Computed values

Cr4FeLiS8 (P-1); r2SCAN; cell volume (Z = 1): 238.0 Å³
Bi3YO6 (Ia-3); r2SCAN+U; cell volume: 1321 Å³; number of formula units Z: 8
AgYOSe (R-3m); r2SCAN; cell volume (hexagonal axes, 24 atoms): 447.5 Å³
ZnCd2S3 (P3m1); PBE; cell volume (Z = 1): 144.4 Å³; volume per atom: 24.07 Å³
LiKS (P4/nmm); r2SCAN; cell volume (Z = 2): 129.5 Å³; volume per atom: 21.58 Å³
L21 GaNi2Ta; r2SCAN+rVV10; cell volume (Z = 4): 205.9 Å³
ordered In0.75Ga0.25P (Pm); HSE06; cell volume (8 atoms): 194.3 Å³
Zn2Au (C2/m); HSE12s; cell volume: 189.5 Å³; number of atoms in the cell: 12; volume per atom: 15.79 Å³
NaSb4I12Br7Cl24 (P1); rev-vdW-DF2; cell volume: 1590 Å³; number of formula units Z: 1
AlCrO4F (P63/mmc); r2SCAN+rVV10; cell volume: 550.6 Å³; number of atoms in the cell: 42
In7P2As2Sb3 (I-4m2); PBEsol; cell volume (Z = 2): 839.1 Å³
CuAuO2 (R-3m); PBEsol; cell volume (hexagonal axes, 12 atoms): 168.2 Å³
Ga2AuLa3 (P4/mmm); r2SCAN; cell volume: 160.9 Å³; number of formula units Z: 1
calcite-type magnesium carbonate; rSCAN; cell volume (hexagonal axes, 30 atoms): 275.0 Å³
Si2CGe (Pmn2_1); MACE-MPA-0 (machine-learned potential); cell volume: 123.7 Å³; number of atoms in the cell: 8; volume per atom: 15.46 Å³
double perovskite RhZnLa2O6; r2SCAN; cell volume: 249.2 Å³; number of atoms in the cell: 20